Simulation summary

DFT-r2SCAN gives LuScAu2O6 [P2/m] (remark: doubtful) a lowest zone-center optical phonon frequency (negative if imaginary) of 54.44 cm⁻¹. DFT-r2SCAN gives cadmium arsenide (CdAs2) [#98] (under uniaxial strain of -1.6% in the [001] direction) a lowest zone-center optical phonon frequency (negative if imaginary) of 50.71 cm⁻¹. rVV10 gives ordered HfS1.5Se0.5 [#12] a lowest zone-center optical phonon frequency (negative if imaginary) of 42.46 cm⁻¹. DFT-r2SCAN gives Ba3In2As3P [#5] (pressurized to 4 GPa) a lowest zone-center optical phonon frequency (negative if imaginary) of 45.93 cm⁻¹. DFT-PBEsol gives rubidium lithium cadmium sulfide (RbLiCdS2) [#119] a lowest zone-center optical phonon frequency (negative if imaginary) of 52.37 cm⁻¹, a mean electronic dielectric constant ε∞ of 4.619, a κl,avg (300 K) of 1.207 W m⁻¹ K⁻¹, a lattice contribution to the thermal conductivity normal to the c axis at 300 K of 1.467 W m⁻¹ K⁻¹, a c-axis phonon thermal conductivity κph at T = 300 K of 0.688 W m⁻¹ K⁻¹ and a directionally averaged lattice thermal conductivity at 300 K without isotope scattering of 1.217 W m⁻¹ K⁻¹. PET-MAD-S 1.6 (machine-learned potential) predicts that NaFeS3 [R-3] (+2% biaxial strain in the (0001) plane, other dimensions held) (remark: doubtful: it relaxed to a cell whose proportions differ from the given one's by over 8%) has a lowest zone-center optical phonon frequency (negative if imaginary) of 61.29 cm⁻¹. MACE-MPA-0 (machine-learned potential) predicts that scandium aluminum nitride (Sc3AlN) [#65] has a lowest zone-center optical phonon frequency (negative if imaginary) of 116.1 cm⁻¹. DFT-r2SCAN gives barium yttrium copper selenide (BaYCuSe3) [#63] a lowest zone-center optical phonon frequency (negative if imaginary) of 49.84 cm⁻¹. DFT-PBEsol predicts that palladium hafnium germanide (Pd6HfGe4) [#187] has a lowest zone-center optical phonon frequency (negative if imaginary) of 57.45 cm⁻¹. DFT-r2SCAN gives Sr3Ca3CoCu2Al3 [#8] a lowest zone-center optical phonon frequency (negative if imaginary) of 73.16 cm⁻¹. HSEsol predicts that rubidium cadmium phosphide (Rb4CdP2) [#166] has a lowest zone-center optical phonon frequency (negative if imaginary) of 38.88 cm⁻¹. PET-OMAD-S+D3(BJ) (machine-learned potential) predicts that tin zinc telluride (SnZnTe2) [#186] has a lowest zone-center optical phonon frequency (negative if imaginary) of 19.66 cm⁻¹.